RbEr2Cu3S5 in Cmcm, (010) surface, ending in RbS2 over 2 Cu, from the bulk band edges by HSE06 (remark: 4f levels left out) => E_vac − E_VBM 4.90 eV
monoclinic vanadium sulfide (VS3) in P21/m by r2SCAN+rVV10 => volume 17.8 Å³/atom
orthorhombic strontium magnesium antimonide (Sr2MgSb2) in Cmc21, at 300 K by r2SCAN+rVV10 => lattice heat conductivity 2.1 W m-1 K-1, monoisotopic lattice thermal conductivity 2.1 W m-1 K-1, lattice thermal conductivity including grain-boundary scattering (100 nm grains) 1.5 W m-1 K-1, lattice thermal diffusivity (D_lat) 1.7 mm²/s, ρc_v 1.18 MJ/(m³ K), anharmonic phonon line width in % of frequency (heat-capacity-weighted average) 1.5
hexagonal barium tantalum selenide (BaTaSe3) in P63/mmc by r2SCAN+rVV10 (remark: metallic, and in good metals electrons carry most of the heat) => bulk/shear modulus ratio 4.27, compressional wave velocity 3.13 km s⁻¹, transverse acoustic velocity 1.32 km s⁻¹, mean sound velocity v_m 1.50 km s⁻¹, Debye temp. 150 K, κ_L,min 0.37 W m-1 K-1
BaBeSiO4 in Cm by r²SCAN => mean Ba Bader volume 24.7 Å^3, mean Be Bader volume 1.3 Å^3, mean Si Bader volume 2.8 Å^3, mean O Bader volume 16.3 Å^3
CaTiF5 in C2/c, (11-2) surface, ending in F over F and F by r2SCAN+U => magnetic moment within the atomic spheres of the uppermost Ti atoms 0.70 μ_B
orthorhombic intermetallic SrCaAg in Cmcm by r²SCAN => compression modulus 24 GPa
trigonal La2GeCl2 in P-3m1 by r2SCAN+rVV10 => shear modulus μ 21 GPa, tensile modulus 53 GPa
trigonal SiBCP in P3m1 by r²SCAN => formation energy from the elements -0.26 eV atom⁻¹
Sr4CaTe5 in I4/mmm by r2SCAN+rVV10 => Sr RMS displacement per axis at 298 K 0.106 angstrom, Ca RMS displacement per axis at 298 K 0.121 angstrom, Te RMS displacement per axis at 298 K 0.104 angstrom
orthorhombic Li2MnP4O12 in Pnma by r2SCAN+U => T_N 0.84 K, magnetic ordering temperature in the mean-field approximation 1.8 K, Weiss temperature θ_W -2.2 K, spin wave (SW) bandwidth W_SW 0.18 meV, maximum magnon velocity 0.12 km s⁻¹, smallest spin wave velocity 0.05 km s⁻¹
orthorhombic strontium zirconium fluoride (SrZrF6) in Cmme, antisite Zr on the Sr sublattice (ZrSr), in the growth that favours it most by r2SCAN with HSE06 band edges (remark: further charges may be stable) => formation energy with the Fermi level at midgap -2.73 eV
hexagonal strontium technetium hydride (Sr3TcH7) in P63/mmc by r²SCAN => E(VB) − E(VB−1) 0.00 eV
tetragonal intermetallic Sc2CoAg in P4/mmm, at 6 GPa by HSE06 => volume 17.2 Å³/atom
Rb2TlTaSe4 in I-42m by r2SCAN+rVV10 shifted to the HSE06 gap => lowest photon energy with direct absorption coefficient α_dir ≥ 1 μm⁻¹ 3.11 eV, calculated blueshift of the absorption onset from the bandgap 0.20 eV, lowest photon energy with direct absorption coefficient α_dir ≥ 10 μm⁻¹ 3.36 eV, direct absorption coefficient at 589 nm 0.00 per μm, theoretical maximum power conversion efficiency of a 0.5 μm thick solar cell from direct absorption 3.1 %
orthorhombic Cs2YbBrCl3 in Cmcm by HSE06 => volume 36.7 Å³/atom